Calculations on orthorhombic HfWB2 in Amm2 with MS-B86bl yield a volume of the unit cell of 90.71 Å³ and a number of formula units Z of 2.

Calculations on CsLi2As in R-3m with AM05 yield a volume of the unit cell (hexagonal axes) of 328.4 Å³ and a number of formula units Z of 3.